Simulation summary

At the DFT-LDA level, AsGa2Sb (P3m1, trigonal) shows a cell volume of 99.87 Å³ and a number of formula units Z of 1. According to PET-OMAD-S (machine-learned potential), NbTa3 (P4/mmm, tetragonal) has a cell volume (4 atoms) of 70.57 Å³. At the r²SCAN level, AlAs3Sr3 (Cmce, orthorhombic) shows a cell volume (Z = 8) of 1614 Å³. According to GGA-PBEsol, zinc-blende GaAs (F-43m) has a cell volume of 181.4 Å³, a number of formula units Z of 4 and a volume per atom of 22.67 Å³. At the PET-MAD-S 1.6 (machine-learned potential) level, MoNb2Ru (P4/mmm, tetragonal) shows a cell volume of 65.35 Å³ and a number of formula units Z of 1. At the r²SCAN+rVV10 level, HgO4U (Cmmm, orthorhombic) shows a cell volume (Z = 2) of 181.3 Å³ and a volume per atom of 15.11 Å³. According to PET-OMat-S (machine-learned potential), Co2CuIn (P3m1, trigonal) has a cell volume (Z = 1) of 56.95 Å³. At the r²SCAN level, Fe2Mn3Ni9Pd (Imm2, orthorhombic) shows a cell volume of 351.1 Å³ and a number of formula units Z of 2. At the mBEEF level, AlNb2Ta2V (C2/m, monoclinic) shows a cell volume (Z = 2) of 200.2 Å³ and a volume per atom of 16.68 Å³. At the PET-OMAD-S (machine-learned potential) level, tantalum monoboride (Fm-3m, cubic) shows a cell volume (Z = 4) of 95.37 Å³ and a volume per atom of 11.92 Å³. At the r²SCAN level, CsLuMo2O8 (P-3m1, trigonal) shows a cell volume (12 atoms) of 250.3 Å³. At the r²SCAN level, MgSr2Zn2 (P4/mbm, tetragonal) shows a cell volume of 296.9 Å³, a number of formula units Z of 2 and a volume per atom of 29.69 Å³. At the r²SCAN level, CuLu2PS2 (C2/m, monoclinic) shows a cell volume of 1464 Å³ and a number of atoms in the cell of 72. According to PET-OMat-S (machine-learned potential), AlMgPt2 (I4/mmm, tetragonal) has a cell volume of 121.1 Å³ and a number of atoms in the cell of 8. At the HSE level, AuInSn2 (P4mm, tetragonal) shows a cell volume of 95.79 Å³ and a number of formula units Z of 1. According to GGA-PBEsol, AgLa2Li5Y4 (I4/mmm, tetragonal) has a cell volume (24 atoms) of 606.6 Å³. At the GGA-PBE level, CuIrNiRu (Pmm2, orthorhombic) shows a cell volume of 51.74 Å³, a number of atoms in the cell of 4 and a volume per atom of 12.93 Å³. At the GFN1-xTB (tight binding) level, W3MoS4Se4 (Pmm2) shows a cell volume of 215.8 Å³, a number of atoms in the cell of 12 and a volume per atom of 17.98 Å³. According to HSE06+D3(BJ), SbS2 (C2) has a cell volume (24 atoms) of 531.1 Å³ and a volume per atom of 22.13 Å³. According to PBEsol+D3(BJ), BaMgZnGa2 (I-4m2) has a cell volume (10 atoms) of 219.4 Å³. According to HSE, Ca2MgWO6 (P21/c) has a cell volume of 231.4 Å³ and a number of atoms in the cell of 20. At the PET-OMAD-S (machine-learned potential) level, S2SeTeZn4 (Aem2, orthorhombic) shows a cell volume of 702.8 Å³, a number of atoms in the cell of 32 and a volume per atom of 21.96 Å³. According to r²SCAN, BaI6Sr2 (C2/c, monoclinic) has a cell volume of 1688 Å³ and a number of formula units Z of 4. At the PBE+U level, GdGe2IrNi (P4/nmm, tetragonal) shows a cell volume of 176.4 Å³ and a number of formula units Z of 2.